cubic lanthanum oxide (space group Ia-3, no. 206) by vdW-DF2 → cell volume 1565 Å³, number of formula units Z 16
Pb21CoV7O32(PO4)6 (space group R3) by r2SCAN+rVV10 → cell volume (hexagonal axes, Z = 3) 3868 Å³
MnCr2VTe4 (space group P-1, no. 2) by r²SCAN → conventional cell volume 191.6 Å³, number of formula units Z 1
TaGe2 (space group P6222) by rSCAN → unit cell volume (9 atoms) 143.8 Å³, volume per atom 15.98 Å³
lithium zinc phosphate (space group I-4, no. 82) by PBEsol → cell volume V (Z = 2) 165.7 Å³
KMg4Sb3 (space group P4/mmm, no. 123) by PBE → unit cell volume (Z = 1) 248.9 Å³
SnZnSeTe (space group Pm, no. 6) by PET-OMat-S (machine-learned potential) → cell volume V (Z = 1) 124.4 Å³
Hf3PO (space group Cmcm) by HISS → unit cell volume (Z = 4) 305.5 Å³
SnSiO4 (space group P-421m) by MACE-MPA-0 (machine-learned potential) → volume of the unit cell 122.1 Å³, number of atoms in the cell 12, volume per atom 10.17 Å³
HfVSi4C6 (space group Cm, no. 8) by r²SCAN → unit cell volume (Z = 2) 275.6 Å³
MgAg2SnS4 (space group P-42m, no. 111) by r²SCAN → unit cell volume (8 atoms) 190.9 Å³, volume per atom 23.87 Å³
Ni2Pt (space group P2/m) by r²SCAN → unit-cell volume 74.76 Å³, number of atoms in the cell 6
silver arsenate (space group P-43n, no. 218) by PBEsol → conventional cell volume (16 atoms) 225.9 Å³, volume per atom 14.12 Å³
NaIr4Ga2 (space group P42/mnm, no. 136) by r²SCAN → volume of the unit cell 227.6 Å³, number of formula units Z 2
MnCo3B2 (space group Fmm2, no. 42) by r2SCAN+rVV10 → volume of the unit cell (24 atoms) 211.3 Å³, volume per atom 8.804 Å³
Pd4Ni (space group Fmmm, no. 69) by HSE06 → cell volume V 288.0 Å³, number of formula units Z 4
Bi3O4Cl (space group C2/c) by PBEsol → unit-cell volume (32 atoms) 589.1 Å³
Cu2ReMoO6 (space group R-3) by PBE → unit cell volume (hexagonal axes) 322.5 Å³, number of formula units Z 3, volume per atom 10.75 Å³
NiMo7 (space group P4/mmm, no. 123) by EAM (force field) → cell volume (Z = 1) 122.2 Å³
CdHg3S2Te2 (space group Amm2, no. 38) by PBEsol → unit cell volume 474.7 Å³, number of formula units Z 2
SnGe3Te4 (space group R-3m, no. 166) by PET-OMat-S (machine-learned potential) → cell volume V (hexagonal axes, 24 atoms) 682.8 Å³
PaOClF2 (space group Pnma) by r2SCAN+rVV10 → unit-cell volume 384.4 Å³, number of formula units Z 4
Mg2Ni2Al (space group I4/mmm, no. 139) by r²SCAN → unit cell volume (Z = 2) 145.6 Å³
WC-type vanadium nitride by PET-OMAD-S (machine-learned potential) → unit-cell volume (Z = 1) 16.66 Å³